Calculated properties

| compound | symmetry | case | method | r2SCAN mean-field band gap underlying one-shot GW [eV] |
|---|---|---|---|---|
| VMgO₃ | Cmcm | start: r²SCAN | DFT (r²SCAN) | 1.94 |